| crystal | symmetry | functional | Fröhlich polaron binding energy Ep (hole) [meV] | binding energy Eb of the Frohlich electron polaron [meV] |
|---|---|---|---|---|
| NbO2 | P21/c, No. 14 | DFT (r2SCAN) | 88 | 45 |